Formula & Symmetry & Method & Result \\
\hline
Nb5Ta2Ti4 & P-1, no. 2 & r²SCAN & cell volume 194.8 Å³; number of atoms in the cell 11 \\
Ga3O4 & C2/m & r²SCAN & cell volume (140 atoms) 1600 Å³; volume per atom 11.43 Å³ \\